Simulation summary

- hexagonal VAs (P-6m2): r2SCAN meta-GGA minimum V–As interatomic distance 2.49 Å
- LaSb3S6 (P21/m): r2SCAN+rVV10 minimum Sb–S interatomic distance 2.45 Å, minimum La–S interatomic distance 2.92 Å
- CaCo4As12 (Im-3): r2SCAN meta-GGA minimum Co–As interatomic distance 2.36 Å, minimum Ca–As interatomic distance 3.13 Å
- tetragonal Y₃AgAl₂ (P4/mmm): r2SCAN meta-GGA minimum Y–Al interatomic distance 3.12 Å, minimum Y–Ag interatomic distance 3.13 Å
- cubic LiZnN (F-43m): r2SCAN meta-GGA minimum Li–N interatomic distance 2.11 Å, minimum Zn–N interatomic distance 2.11 Å
- MoGaB (Cmcm): r2SCAN meta-GGA shortest B–B bond length 1.81 Å, minimum Ga–B interatomic distance 2.32 Å, minimum Mo–B interatomic distance 2.33 Å
- Ca2Ag3AsO6 (C2/m): r2SCAN meta-GGA minimum As–O interatomic distance 1.86 Å, minimum Ag–O interatomic distance 2.07 Å, minimum Ca–O interatomic distance 2.32 Å
- orthorhombic BaAg₂In₁₀ (Fmmm): r2SCAN meta-GGA shortest Ag–Ag bond length 2.92 Å, shortest In–In bond length 2.92 Å, minimum Ag–In interatomic distance 2.97 Å, minimum Ba–In interatomic distance 3.73 Å
- K2CaZrSe4 (P2/m): r2SCAN+rVV10 minimum Zr–Se interatomic distance 2.69 Å, minimum Ca–Se interatomic distance 2.91 Å, minimum K–Se interatomic distance 3.17 Å
- trigonal ordered Sr₀.₅Ca₀.₅AuAs (P-3m1): r2SCAN meta-GGA minimum Au–As interatomic distance 2.57 Å, minimum Ca–Au interatomic distance 3.20 Å, minimum Sr–As interatomic distance 3.33 Å
- tetragonal Ta₄Nb₄Mo (I4/mmm): r2SCAN meta-GGA minimum Ta–Mo interatomic distance 2.79 Å, shortest Nb–Nb bond length 2.82 Å
- hexagonal TaRu₃ (P6₃/mmc): r2SCAN meta-GGA shortest Ru–Ru bond length 2.70 Å, minimum Ta–Ru interatomic distance 2.70 Å
- La8Rh3Ir2 (C2/m): r2SCAN meta-GGA minimum La–Rh interatomic distance 2.83 Å, minimum La–Ir interatomic distance 2.86 Å
- monoclinic NaMnI₄ (C2/m): r2SCAN+U+rVV10 minimum Mn–I interatomic distance 2.74 Å, minimum Na–I interatomic distance 3.10 Å
- trigonal Ra₂H₃Cl (P-3m1): r2SCAN meta-GGA minimum Ra–H interatomic distance 2.67 Å, shortest H–H bond length 2.90 Å, minimum Ra–Cl interatomic distance 3.44 Å
- orthorhombic HfNbGe (Pnma): r2SCAN meta-GGA minimum Nb–Ge interatomic distance 2.64 Å, minimum Hf–Ge interatomic distance 2.78 Å
- monoclinic CsAu(SeO₄)₂ (C2/m): r2SCAN meta-GGA minimum Se–O interatomic distance 1.61 Å, minimum Au–O interatomic distance 2.00 Å, minimum Cs–O interatomic distance 3.12 Å
- monoclinic BiIn₃Br₆ (P2₁/c): r2SCAN+rVV10 minimum Bi–Br interatomic distance 2.87 Å, minimum In–Br interatomic distance 3.14 Å
- tetragonal FeNiPd₆ (P4/mmm): r2SCAN meta-GGA minimum Fe–Pd interatomic distance 2.71 Å, shortest Pd–Pd bond length 2.71 Å, minimum Ni–Pd interatomic distance 2.73 Å
- HfTaCo2 (Cmcm): r2SCAN meta-GGA minimum Hf–Co interatomic distance 2.66 Å, minimum Ta–Co interatomic distance 2.66 Å
- tetragonal PdAg₃ (I4/mmm): r2SCAN meta-GGA shortest Ag–Ag bond length 2.85 Å, minimum Pd–Ag interatomic distance 2.85 Å
- BaS2 (Immm): r2SCAN+rVV10 shortest S–S bond length 2.11 Å, minimum Ba–S interatomic distance 3.20 Å
- tetragonal BiGa₂S₄ (P4/nnc): r2SCAN meta-GGA minimum Ga–S interatomic distance 2.29 Å, minimum Bi–S interatomic distance 2.85 Å
- trigonal Fe₁₀Al₆B (P-31m): r2SCAN meta-GGA minimum Fe–B interatomic distance 2.08 Å, shortest Fe–Fe bond length 2.37 Å, minimum Fe–Al interatomic distance 2.46 Å